DFT results

- Mg2Co3Cu (R-3m): DFT-r2SCAN product of resistivity and electron mean free path along the least favourable axis 12.4 ×10⁻¹⁶ Ω m², current spin polarisation P 52 %